Computed values

Within PBEsol, Cu6Sn5 [C2/c] is found to have a plasma energy ħω_p of 5.9 eV, a Fermi velocity v$_F$ (rms) of 0.84 ×10⁶ m/s, an ω$_{log}$ of 11 meV, an Allen–Dynes root-mean-square phonon frequency ω$_2$ of 14 meV, an electron-phonon coupling constant λ times mean square phonon energy of 59 meV² and a phonon energy at which the cumulative electron-phonon coupling λ(ω) reaches half its total of 12 meV. Al2 Pt3 Sr1 [P6/mmm] was studied in PBEsol with spin–orbit coupling, where its plasma energy ħω_p equals 5.0 eV, its Fermi velocity v$_F$ (rms) equals 0.82 ×10⁶ m/s, its ω$_{log}$ equals 12 meV, its Allen–Dynes root-mean-square phonon frequency ω$_2$ equals 19 meV, its electron-phonon coupling constant λ times mean square phonon energy equals 90 meV² and its phonon energy at which the cumulative electron-phonon coupling λ(ω) reaches half its total equals 10 meV. Ge1 Ni2 Si1 [Pmc2$_1$] was studied in r2SCAN, where its plasma energy ħω_p equals 5.3 eV, its Fermi velocity v$_F$ (rms) equals 0.72 ×10⁶ m/s, its D(E$_F$) including both spins equals 0.26 per eV per atom, its electron–phonon mass-enhancement parameter λ equals 0.22, its electron–phonon transport coupling constant λ$_{tr}$ equals 0.26 and its median phonon energy weighted by α_tr²F(ω)/ω equals 20 meV. Within PBEsol, hexagonal MnPtGa is found to have a Drude plasma energy ħω_p in the majority-spin channel of 4.3 eV, a majority-spin electronic density of states N_↑(E$_F$) of 0.21 per eV per atom, a λ$_{ep}$ for majority-spin carriers of 0.28, a λ$_{tr}$ (majority spin) of 0.29, a minority-spin plasma energy of 3.9 eV and a minority-spin DOS at E$_F$ of 0.33 per eV per atom. Cu1 Ge1 [P6$_3$/mmc] was studied in r2SCAN, where its plasma energy ħω_p equals 8.7 eV, its Fermi velocity v$_F$ (rms) equals 1.17 ×10⁶ m/s, its ω$_{log}$ equals 10 meV, its Allen–Dynes root-mean-square phonon frequency ω$_2$ equals 13 meV, its electron-phonon coupling constant λ times mean square phonon energy equals 110 meV² and its phonon energy at which the cumulative electron-phonon coupling λ(ω) reaches half its total equals 9.4 meV. WN [Cm] was studied in PBEsol with spin–orbit coupling, where its plasma energy ħω_p equals 2.2 eV, its Fermi velocity v$_F$ (rms) equals 0.43 ×10⁶ m/s, its D(E$_F$) including both spins equals 0.11 per eV per atom, its electron–phonon mass-enhancement parameter λ equals 0.14, its electron–phonon transport coupling constant λ$_{tr}$ equals 0.15 and its median phonon energy weighted by α_tr²F(ω)/ω equals 24 meV. Within r2SCAN, Ge2 Nb3 [P4/mbm] is found to have a Drude plasma frequency in the a direction of 4.1 eV and a plasma frequency ω$_p$ along c of 2.6 eV. Al4 Ge2 Ir1 Y2 [I4/mmm] was studied in PBEsol with spin–orbit coupling, where its plasma energy ħω_p equals 2.9 eV, its Fermi velocity v$_F$ (rms) equals 0.56 ×10⁶ m/s, its ω$_{log}$ equals 18 meV, its Allen–Dynes root-mean-square phonon frequency ω$_2$ equals 21 meV, its electron-phonon coupling constant λ times mean square phonon energy equals 75 meV² and its phonon energy at which the cumulative electron-phonon coupling λ(ω) reaches half its total equals 18 meV.